r²SCAN+U predicts that 2H delafossite AgAlO2 has a theoretical least direct gap of 3.00 eV.
r²SCAN+rVV10 predicts that amorphous 27.2Ta2O5·52.9HfO2·19.9Sc2O3 (remark: a learned potential made the glass) has a harmonic heat capacity (100 K) of 0.133 J/(g K), a harmonic heat capacity (150 K) of 0.200 J/(g K), a harmonic heat capacity (200 K) of 0.253 J/(g K), a harmonic heat capacity (250 K) of 0.293 J/(g K), a harmonic heat capacity (300 K) of 0.323 J/(g K) and a harmonic heat capacity (400 K) of 0.361 J/(g K).
r²SCAN+U gives Ca3NiTiO6 [R-3c, No. 167] a vibrational free energy (50 K) of 59 meV/atom, a vibrational free energy (100 K) of 57 meV/atom, a vibrational free energy (200 K) of 48 meV/atom, a vibrational free energy (298 K) of 31 meV/atom, a vibrational free energy (600 K) of -60 meV/atom and a vibrational free energy (1000 K) of -237 meV/atom.
r²SCAN with spin–orbit coupling predicts that YNi4Au [F-43m, No. 216] has an orbital moments (spins along a, Ni) of 0.033 μB.
r²SCAN predicts that a-Hf0.9La0.1O1.95/Si3Ge (remark: a learned potential made the glass; this method failed its lab check) has an insulator density of 8.592 g/cm³ and an insulator's optical permittivity of 4.111.
HSE gives KTlMn2Cl6 [C2/c, No. 15] a sizes of the largest moments within atomic spheres (Mn) of 4.33 μB.
r²SCAN gives HfTi2Rh [Immm] a field gradient Vzz (Hf) of 6.80 ×10²¹ V/m², a field gradient's asymmetry (Hf) of 0.72, a quadrupole coupling size (Hf) of 554 MHz, a highest NQR line (Hf) of 112 MHz, a field gradient Vzz (Ti) of 2.44 ×10²¹ V/m² and a field gradient's asymmetry (Ti) of 0.83.
r²SCAN gives V2O5·3H2O [P1, No. 1] a density of 2.33 g/cm³, an energy above competing phases of 40 meV/atom and a cohesive energy of 4.51 eV/atom. Measurements on V2O5(H2O)3 (navajoite) find a density of 2.56 g/cm³.
r²SCAN predicts that CaCrNiAs2 [I-4m2, No. 119] has a theoretical band gap of 0.0 eV.
r²SCAN+U gives ZnMn2CrO6 [P1] an elastic constant (C44) of 54.4 GPa, an elastic constant (C55) of 64.6 GPa, an elastic constant (C66) of 95.5 GPa, an elastic constant (C14) of -6.4 GPa, an elastic constant (C15) of 9.2 GPa and an elastic constant (C16) of 11.9 GPa.
r²SCAN gives Sr3In2Ge4 [C2/m] a reflectance (450 nm) of 52 %, a reflectance (550 nm) of 50 %, a reflectance (633 nm) of 50 % and a reflectance (650 nm) of 49 %.
r²SCAN+rVV10 gives Y3BiSe2 [P-3m1, No. 164] a reflectance (450 nm) of 26 %, a reflectance (550 nm) of 29 %, a reflectance (633 nm) of 36 % and a reflectance (650 nm) of 38 %.
HSE predicts that Ba2Hg3Sb2 [C2/m, No. 12] has a theoretical band gap of 0.0 eV.
r²SCAN predicts that SrBON [P21/c, No. 14] has a shear modulus of 39.9 GPa, a Young's modulus of 103 GPa, a Poisson ratio of 0.30, a density of 4.17 g/cm³, a hydrostatic bulk modulus of 77.1 GPa and a universal anisotropy index of 1.0.
GGA-PBEsol gives Mg2PAs3 [Cmc21, No. 36] (remark: doubtful) a static permittivity of 15.
r²SCAN predicts that V2Pd9Sb [P4/mmm, No. 123] has an elastic constant (C11) of 243 GPa, an elastic constant (C12) of 138 GPa, an elastic constant (C13) of 138 GPa, an elastic constant (C33) of 236 GPa, an elastic constant (C44) of 84.2 GPa and an elastic constant (C66) of 92.0 GPa.